Compound & Space group & Functional & Result \\
\hline
CrRu$_{3}$ & Pm$\bar{3}$m, no. 221 & LAK & unit cell volume (4 atoms) 54.46 Å³; volume per atom 13.62 Å³ \\
Ga$_{2}$Ge$_{2}$Sc$_{5}$ & Cmce, no. 64 & r2SCAN & unit cell volume (36 atoms) 728.6 Å³ \\
BPd & Cmcm, no. 63 & LDA & unit cell volume 79.72 Å³; number of formula units Z 4 \\
KORb & R$\bar{3}$m, no. 166 & vdW-DF3-opt2 & unit cell volume (hexagonal axes) 420.1 Å³; number of formula units Z 6 \\